Task: estimate the r2SCAN+rVV10 result for Cu2HgSnTe2S2 (C2).
Answer: vibrational free energy (50 K) 25 meV/atom, vibrational free energy (100 K) 19 meV/atom, vibrational free energy (200 K) -7 meV/atom, vibrational free energy (298 K) -44 meV/atom, vibrational free energy (600 K) -199 meV/atom and vibrational free energy (1000 K) -466 meV/atom

Q: What does rVV10 give for WHfS4 (P-6m2)?
A: The energy of formation is -1.1 eV per atom.

Task: estimate the DFT-r2SCAN result for HfAuGa (F-43m).
Answer: energy of formation -0.6 eV per atom

Task: estimate the DFT-r2SCAN result for SrCu3Se3 (R-3).
Answer: absorption of a small sphere in water (400 to 700 nm) 2.9 μm²/μm³ and absorption of a small sphere in water (700 to 1350 nm) 15 μm²/μm³

Q: What does PET-MAD-S 1.6 (machine-learned potential) give for InAl2P2As (P3m1) (+4.5% biaxial strain in the (10-10) plane)?
A: The mean lattice thermal conductivity at 300 K is 20.64 W/(m K), the lattice thermal conductivity across the c axis at 300 K is 25.81 W/(m K), the lattice thermal conductivity along the c axis at 300 K is 10.28 W/(m K) and the mean lattice thermal conductivity at 300 K with a single isotope of each element is 20.66 W/(m K).

Q: What does PBEsol+DMFT give for substitutional Nb on the Y site in YScO3 (Pnma) (12.5% Nb)?
A: The largest lasting moment of a d shell in the paramagnet is 1.759 μB and the largest instantaneous moment of a d shell is 2.041 μB.

Q: What does DFT-r2SCAN give for AcCuOsO6 (P1)?
A: The energy of formation is -1.7 eV per atom.

Task: estimate the DFT-r2SCAN result for ZrGeTe3 (Pnma).
Answer: bulk modulus 15 GPa

Q: What does DFT-r2SCAN give for Sr2B2O5 (P21/c)?
A: The electronic permittivity is 2.73, the ionic permittivity is 4.61, the refractive index is 1.65, the birefringence is 0.091, the reflectance below the gap is 0.061 and the electronic polarisability is 10.7 Å³ per formula unit.

Task: estimate the r2SCAN+U shifted to the HSE06 gap result for Na2TiVO5 (Cmc21).
Answer: onset of direct absorption at 1 per μm 3.32 eV, calculated onset above band gap 0.07 eV, onset of direct absorption at 10 per μm 3.35 eV, direct absorption at 589 nm 0.00 per μm and efficiency of an ideal solar cell 0.5 μm thick by direct absorption 2.0 %

Task: estimate the r2SCAN+rVV10 result for Sn3Se2S2 (C2/m).
Answer: elastic constant (C46) -3.8 GPa

Task: estimate the r2SCAN+U result for PbMn(SO4)2 (P43212).
Answer: energy of formation -1.8 eV per atom